Calculated properties

[r2SCAN] BaCuAsF (P4/nmm): field gradient Vzz (F) = 1.01 ×10²¹ V/m², field gradient's asymmetry (F) = 0.00
[r2SCAN + SOC] Sr2AuP (P21/m), conduction-band electrons (remark: The undoped crystal's own electrons and holes change the coefficient by 10 μV/K or more up to 10¹⁸ per cm³ at 900 K, and the second set's often at heavier doping and lower temperature too. Those values hang on the gap, and on giving electrons and holes the same relaxation time. r2SCAN usually makes a gap too narrow. HSE06 gives these bands a gap of 1.18 eV): Seebeck coefficient at 300 K (doping 1e+18 per cm³) = -475 μV/K, Seebeck coefficient at 300 K (doping 1e+19 per cm³) = -279 μV/K, Seebeck coefficient at 300 K (doping 1e+20 per cm³) = -101 μV/K, Seebeck coefficient at 300 K (doping 1e+21 per cm³) = -41 μV/K
[r2SCAN+rVV10 shifted to the HSE06 gap] Rb2TcI2Br4 (C2/m): refractive index at 589 nm (at 6° from c) = 2.31, refractive index at 589 nm (along b) = 2.31, refractive index at 589 nm (nearly perpendicular to the bc plane) = 2.57
[r2SCAN] Ac2CoSi3 (Fmmm): states at the Fermi level = 0.43 per eV per atom
[r2SCAN] TlIn5S6 (P21/m): density = 5.23 g/cm³, energy above competing phases = -6 meV/atom, cohesive energy = 3.36 eV/atom
[HSE06] ZrNi2P2 (I4/mmm), +1% biaxial strain in the (100) plane: lowest optical phonon at the zone centre (negative if imaginary) = 144.5 cm⁻¹
[r2SCAN+rVV10] HgPd3Te4 (C2/m): shear modulus = 13 GPa, Young's modulus = 35 GPa
[r2SCAN] Pb2SnO4 (P42/mbc): highest phonon frequency = 615 cm-1, mean phonon frequency = 285 cm-1, Debye temperature of the mean phonon frequency = 546 K, widest phonon gap = 0 cm-1, zero point energy = 53.0 meV/atom, isochoric specific heat at 298 K = 0.241 J/(g K)